{"compound": "Zn₆Au₅Rh", "space_group": "Immm", "method": "r2SCAN", "reflectance (450 nm) [%]": 57, "reflectance (550 nm) [%]": 60, "reflectance (633 nm) [%]": 73, "reflectance (650 nm) [%]": 75}
{"compound": "Ga₆Pt₂Pd", "space_group": "P3̄m1", "method": "r2SCAN", "reflectance (450 nm) [%]": 39, "reflectance (550 nm) [%]": 71, "reflectance (633 nm) [%]": 82, "reflectance (650 nm) [%]": 83}
{"compound": "Au₃Mg₉Ba", "space_group": "C2/m", "method": "r2SCAN", "reflectance (450 nm) [%]": 70, "reflectance (550 nm) [%]": 73, "reflectance (633 nm) [%]": 73, "reflectance (650 nm) [%]": 74}
{"compound": "Ni₄Mg₅Y₉", "space_group": "P4/mmm", "method": "r2SCAN", "reflectance (450 nm) [%]": 51, "reflectance (550 nm) [%]": 48, "reflectance (633 nm) [%]": 52, "reflectance (650 nm) [%]": 52}